DFT results

CrGa4 (space group Pnnm) was studied in PBEsol+DMFT at 600 K with a fixed double counting, paramagnetic, where its DMFT bandgap E_g in the PM phase equals 0.0 eV, its instantaneous on-site magnetic moment m_inst (DMFT) equals 3.934 μ_B and its long-lived local magnetic moment (DMFT) equals 3.74 μ_B.
LiFe3Ni3SiP3 (space group Amm2) was studied in PBEsol+DMFT at 600 K with a fixed double counting, paramagnetic, where its DMFT bandgap E_g in the PM phase equals 0.0 eV, its DFT+DMFT mass enhancement factor equals 2.00, its γ_DMFT per f.u. equals 55.6 mJ/(mol K²), its maximum DMFT instantaneous local moment √⟨m_z²⟩ equals 2.00 μ_B and its largest long-time local moment (z component, paramagnetic DMFT) equals 1.10 μ_B.